Simulation summary

monoclinic LaNF in C2/m, No. 12 by r²SCAN → volume 16.0 Å³ per atom
monoclinic LuSr2AsO6 in C2/m, No. 12 by SevenNet-0 (machine-learned potential) → formation energy -2.67 eV per atom
orthorhombic ZnGeAsP(0 1 1) surface in I212121, No. 24, half a layer of As termination above Zn, from the bulk band edges by r²SCAN → surface ionization energy 4.70 eV
cubic rubidium auride in Fm-3m, No. 225 by PET-OMAD-S (machine-learned potential) (remark: without LO-TO splitting) → highest zone-center phonon 69 cm⁻¹
hexagonal YSH in P63/mmc, No. 194, +1% biaxial strain in the (11-20) plane by GGA-PBEsol (remark: without LO-TO splitting) → highest zone-center phonon 1226 cm⁻¹
orthorhombic In3AsSe3 in Pmn21, No. 31, positive charge carriers (holes) by r2SCAN with spin–orbit coupling (remark: The undoped crystal's own electrons and holes change the coefficient by 10 μV/K or more up to 10¹⁸ per cm³ at 600 K and up to 10¹⁹ at 900 K, and the second set's often at heavier doping and lower temperature too. Those values, of which some even have their sign reversed, hang on the gap, and on giving electrons and holes the same relaxation time. r2SCAN usually makes a gap too narrow. HSE06 gives these bands a gap of 1.01 eV) → highest power factor over relaxation time (300 K) 8.0 ×10¹⁰ W/(m K² s), highest power factor over relaxation time (600 K) 15 ×10¹⁰ W/(m K² s), highest power factor over relaxation time (900 K) 21 ×10¹⁰ W/(m K² s)
La4Y3AlO12 in P-1, -2.4% biaxial strain in the (100) plane by PET-OMAD-S (machine-learned potential) → volume 13.9 Å³ per atom
rhombohedral PbAs2Se4 in R-3m, No. 166 by r2SCAN+rVV10 shifted to the HSE06 gap → refractive index at 589 nm (across c) 7.18, refractive index at 589 nm (along c) 6.33